Calculated properties

Ca4Te3 [R-3m, no. 166] by r2SCAN+rVV10 -> volume-normalized absorption cross section of a small nanosphere in water (400–700 nm) 5.4 μm²/μm³, volume-normalized absorption cross section of a small nanosphere in water (700–1350 nm) 7.3 μm²/μm³
Ca2Ge(001) on a CdP2(100) substrate by r2SCAN+rVV10 with HSE06 band edges -> VBO (Ca2Ge relative to CdP2) 1.06 eV, CBO (Ca2Ge relative to CdP2) -0.36 eV
K3Na3SrI8 [R-3m] by r2SCAN+rVV10 -> formation energy from the elements -1.65 eV/atom
In4AsPSb2 [I-4, no. 82] by vdW-DF2 -> max. Γ phonon freq. (computed cell) 250.4 cm⁻¹
Ag2InGaTe4 [I-4, no. 82] by r2SCAN + spin-orbit coupling (remark: The undoped crystal's own electrons and holes change the coefficient by 10 μV/K or more up to 10¹⁸ per cm³ at 600 K and up to 10¹⁹ at 900 K, and the second set's often at heavier doping and lower temperature too. Those values hang on the gap, and on giving electrons and holes the same relaxation time. r2SCAN usually makes a gap too narrow. HSE06 gives these bands a gap of 0.93 eV) -> intrinsic a-axis conductivity per unit relaxation time (σ_a/τ) at T = 300 K 2.9e-05 ×10¹⁸ per Ω m s, intrinsic a-axis conductivity per unit relaxation time (σ_a/τ) at T = 600 K 0.015 ×10¹⁸ per Ω m s, intrinsic a-axis conductivity per unit relaxation time (σ_a/τ) at T = 900 K 0.15 ×10¹⁸ per Ω m s, σ_cc/τ at zero doping and T = 300 K 3.4e-05 ×10¹⁸ per Ω m s, σ_cc/τ at zero doping and T = 600 K 0.016 ×10¹⁸ per Ω m s, σ_cc/τ at zero doping and T = 900 K 0.16 ×10¹⁸ per Ω m s
Rb2RhAgH6 [P-3m1, no. 164] by r²SCAN -> electron DOS effective mass 1.8 mₑ, conduction-band effective DOS at 300 K 6.2e+19 per cm³, spacing of the two lowest CBs 0.52 eV, valence-band hole effective mass 1.8 mₑ, valence band DOS mass 4.7 mₑ, valence band effective density of states N_v at 300 K 2.6e+20 per cm³
Er2Ni2Sn [P4/mbm, no. 127] by r²SCAN -> unscreened plasma energy of the conduction electrons 4.17 eV, smallest principal Drude plasma energy ħω_p 3.32 eV, lowest plasmon energy 15.19 eV, localized surface plasmon resonance quality factor −ε_1/ε_2 at 633 nm 0.12, solar absorptance α_s (opaque) 40 %, daylight transmission at 10 nm thickness 25 %
Sr2Pt3AgAl4 [P-4m2, no. 115] by r²SCAN -> shortest Pt–Al distance 2.52 Å, shortest Ag–Al distance 2.57 Å, shortest Sr–Pt distance 3.37 Å
PuBr2Cl6 [C2/c, no. 15] by r2SCAN+rVV10 -> modulus of the Pu atomic spin moment with SO coupling 3.62 μB, total spin moment (SOC included) 3.85 μB per formula unit
La3ZnAlS7 [P6_3, no. 173], Al_Zn center by r2SCAN with HSE06 band edges -> donor level (+/0) above E_v 2.24 eV, donor level (+/0) below E_c 1.07 eV, acceptor level (0/-) above E_v 2.61 eV, acceptor level (0/-) below E_c 0.70 eV
Ta4Nb3Mo [P4/mmm, no. 123] by r²SCAN -> C11 290 GPa, C12 157 GPa, C13 154 GPa, C33 278 GPa, C44 44.6 GPa, C66 37.3 GPa
Y2CrO6 [C2/c, no. 15], free holes by HSE06 + spin-orbit coupling -> maximum power factor per unit relaxation time (PF/τ) at 300 K 25 ×10¹⁰ W/(m K² s), maximum power factor per unit relaxation time (PF/τ) at 600 K 31 ×10¹⁰ W/(m K² s), maximum power factor per unit relaxation time (PF/τ) at 900 K 29 ×10¹⁰ W/(m K² s)